Calculated properties

crystal & space group & theory & result \\
\hline
InMgTe$_2$I & P2/m, no. 10 & PBE & conventional cell volume 170.8 Å³; number of atoms in the cell 5 \\
SrNaAs & F$\bar{4}$3m, no. 216 & optB88-vdW & unit cell volume (Z = 4) 373.8 Å³ \\